Formula  Symmetry  Method  max. electronic part of the linear EO coefficient r [pm/V]
CsZnPO4  Pna21  r²SCAN  0.64